Simulation summary

Calculations on triclinic CuAgAs2O4 [P1] with r2SCAN yield a mean distance from Ag to its 4 nearest neighbours of 2.386 Å.